Simulation summary

r2SCAN and r2SCAN+rVV10 gives NiGeSe3 in C2/m, no. 12 a static dielectric constant κ of 10.8.
r2SCAN+rVV10 gives C13H16FN5O2S2 in P-1, no. 2 an energy offset between the first and second valence bands of 0.00 eV.
HSE06 predicts that LiLa4PdO8 in Cmmm has a largest absolute integrated magnetization in any Pd atomic sphere of 0.47 Bohr magnetons.
PET-MAD-S 1.6 (machine-learned potential) predicts that half-Heusler HfPtGe in F-43m, no. 216 has a softest optical mode frequency at q = 0 (negative if unstable) of 166.6 cm^-1.
r2SCAN0 predicts that NiAs-type BaO in P63/mmc has a calculated smallest valence-to-conduction band separation at the same k-point of 4.82 eV, a crystal density of 6.27 g/cm³ and a decomposition energy ΔEd (compound minus competing phases) of 19 meV atom⁻¹. Experimentally, BaO (NaCl type, Fm-3m) has a smallest direct gap of 3.98 eV (single crystal, 2 K, direct gap at X point). Experimentally, BaO (halite, Fm-3m) has a density of 6.09 g/cm³ (calculated from molar volume).
r²SCAN predicts that Ba2RhNbO6 in P63/mmc, no. 194 (T/K = 600) has a third- to second-order force ratio F3/F2 in percent at classical thermal displacements of 20, a 4ph percentage of the scattering rate of heat-carrying modes of 13 and a Wigner coherence term as a percentage of total κL of 27.
r2SCAN+rVV10 predicts that a film of orthorhombic W2C(010) on orthorhombic CsO(011) (remark: this method failed a lab check: work of separation) has an ideal work of separation of 0.45 J/m².
r2SCAN, intrinsic part, bands filled at 300 K predicts that anti-CdI2-type Ta2C has a σSH (r2SCAN, spin ∥ spin current) of 78 ħ/e S/cm and an intrinsic spin Hall conductivity calculated with r²SCAN of -1178 ħ/e S/cm.
r2SCAN with HSE06 band edges predicts that YZn on GaN(0001) (remark: this method failed its lab check) has a Schottky barrier Φn of 0.09 eV and a Schottky barrier Φp of 3.06 eV.
r²SCAN gives Mo3MnGa2C2 in P3m1, no. 156 a Mn local moment of 2.50 Bohr magnetons.
r²SCAN gives Hg2Mg3ZnS4Se2 in Pm an average electron effective mass of 0.15 m0.
DD-RSH-CAM gives P-site S in Cu4SnP10 in R3m, no. 160 (Wyckoff position 9b at (0.16, 0.84, 0.83)) a (+/0) donor level above the valence band of 0.97 eV and a (+/0) donor level below the conduction band of 0.01 eV.
r2SCAN+rVV10 gives RbKPdCl4 in Pmmm, no. 47 an average electron effective mass of 1.20 m0.
r2SCAN+SOC gives Ag3CuSe2 in R32, no. 155 (under biaxial strain of -1.5% in the (11-20) plane) (remark: doubtful: the gap is so narrow that the bands may be crossed or inverted) a calculated minimum direct band gap of 0.423 eV.
MS2 predicts that LaZr2Ir2 in I4/mmm has a volume of 22.4 Å³ per atom.
PBEsol predicts that HfWTiN3 in P-3m1 has a softest optical mode frequency at q = 0 (negative if unstable) of 77.77 cm^-1.
r²SCAN gives Fe2Pt in Cmmm, no. 65 a ΔEf of -0.22 eV/atom.
r2SCAN with HSE06 band edges gives O-site Cl in anatase (TiO2) (remark: further charges may be stable) a (+/0) donor level below the conduction band of 0.00 eV.
r2SCAN+U predicts that BiFe(BO3)2 in R-3, no. 148 has a bulk elastic modulus of 159 GPa.
an estimate of Ce³⁺'s light (r2SCAN+U ΔSCF and a learned potential's force constants) gives La2SiO4Se in Pbcm a Ce(III) luminescence Stokes shift (est.) of 0.14 eV and an estimated bandwidth of each component of the Ce³⁺ emission doublet at room temperature of 146 meV.
r²SCAN predicts that AgZr3C2 in P63/mmc, no. 194 has a crystal density of 6.999 g/cm³, a mean nearest-neighbour distance of 2.418 Å, a lattice parameter a of 3.326 Å, a unit cell dimension c of 20.09 Å and an average nearest-neighbor distance at the 12-coordinate Ag site of 3.205 Å.
r²SCAN predicts that MgAg2SnTe4 in P-42m, no. 111 has a crystal density of 5.378 g/cm³, a mean nearest-neighbour distance of 2.787 Å, a lattice parameter a of 6.415 Å, a unit cell dimension c of 6.520 Å and an average distance from Ag to its 4 nearest neighbors of 2.781 Å.
r²SCAN predicts that TlInCr2O8·2H2O in C2/m, no. 12 has a per-atom electron population of the occupied H(1s) states of 0.3 and an occupied H 1s band centre relative to the VBM of -7.73 eV.
r2SCAN with HSE06 band edges gives a H interstitial defect in V2O3(SeO4)2 in C2/c, no. 15 a 0–0 transition energy for hole capture starting from charge state 0 of 2.44 eV, a relaxation energy for hole capture in charge state 0 of 0.38 eV, a mean phonon energy of the q → q + 1 hole-capture transition with q = 0 of 119 meV, a classical hole capture barrier from the configuration coordinate diagram (initial charge 0) of 2.76 eV, a peak emission energy Eem for hole capture at charge 0 (if radiative) of 2.06 eV and an emission FWHM at room temperature for hole capture in charge state 0 of 0.51 eV.
PBEsol gives NaAu3GeTe4 in P-43m, no. 215 a ΔEf of 0.03 eV/atom.
r²SCAN predicts that Mn2RuAl in F-43m, no. 216 has a Mn 3d contribution to N(EF) in states per eV per Mn atom of 0.28, a Ru 4d contribution to N(EF) in states per eV per Ru atom of 0.39 and an Al 3p contribution to N(EF) in states per eV per Al atom of 0.21.
r2SCAN+U predicts that Mn2Te3O8 in C2/c has a maximum spin moment within an atomic sphere of 4.17 Bohr magnetons and an energy of the most stable non-altermagnetic spin configuration with respect to the most stable altermagnetic one of -2.4 meV per magnetic atom.
r2SCAN+rVV10 gives I4/mcm Ta2Si(101) on Pnma GeSe(100) (remark: this method failed a lab check: work of separation) an ideal work of separation of 2.19 J/m².
r²SCAN predicts that HfMoSb in I4/mmm, no. 139 has a lattice parameter a of 4.369 Å and a unit cell dimension c of 13.26 Å.
r2SCAN+rVV10 gives MgTe in I4/m, no. 87 a minimum Mg–Te interatomic distance of 2.75 Å.
r²SCAN gives SrMgPt2Al in I-4m2, no. 119 an absorption cross section per unit volume of a small sphere in water from 400 to 700 nm of 25 μm²/μm³ and an absorption cross section per unit volume of a small sphere in water from 700 to 1350 nm of 6.1 μm²/μm³.
r2SCAN+rVV10 predicts that KCuScSe3 in P21/m has an absorption cross section per unit volume of a small sphere in water from 400 to 700 nm of 9.4 μm²/μm³ and an absorption cross section per unit volume of a small sphere in water from 700 to 1350 nm of 13 μm²/μm³.